1. α-TeO₂ [No. 92], substitutional Ho on the Te site (Ho_Te): HSE (remark: 4f levels left out) (+3/+2) CTL above the VBM 0.31 eV, (+3/+2) CTL below the CBM 3.85 eV